DFT results

rhombohedral MgMnO₂ (space group #166) was studied in DFT-PBEsol (remark: not the ground state), where its total magnetic moment equals 5.0 μB/formula unit.
Within PBE+U, triclinic NaAgVF₆ (space group #1) (remark: another spin order may be lower) is found to have a magnetic moment of 1.00 μB per formula unit.
orthorhombic Bi₇Ni₄AsO₂₄ (space group #67) was studied in r2SCAN+U (remark: the magnetic order is undecided), where its total magnetic moment equals 0.00 μB per formula unit.
tetragonal Cu₂GaAlTe₄ (space group #82) was studied in DFT-r2SCAN, where its magnetic moment per formula unit equals 0.00 μB.
trigonal Ba₃H₄I₂ (space group #156) was studied in r2SCAN+rVV10, where its net magnetic moment equals 0.00 μB per formula unit.
orthorhombic La₃Pd₂Au₂Zn₄ (space group #71) was studied in DFT-r2SCAN, where its total magnetic moment equals 0.00 μB/formula unit.
rhombohedral LuBr₃ (space group #167) was studied in DFT-r2SCAN, where its total spin moment equals 0.00 μB/formula unit.
orthorhombic KMnGeO₄ (space group #62) was studied in r2SCAN+U+rVV10, where its total magnetic moment per formula unit equals 4.00 μ_B.
Within PBE+U, trigonal SrMn₅O₆ (space group #157) is found to have a total magnetic moment of 0.00 μB per formula unit.
monoclinic La₃Ni₅Zn₄ (space group #8) was studied in DFT-r2SCAN, where its total spin moment per formula unit equals 0.00 μB.
orthorhombic Rb₂MgGeO₄ (space group #29) was studied in DFT-HSE06, where its magnetic moment per formula unit equals 0.00 μB.
Within DFT-PBE, orthorhombic DyMg₇ (space group #63) (remark: 4f moments left out) is found to have a magnetic moment per formula unit of 0.00 μB.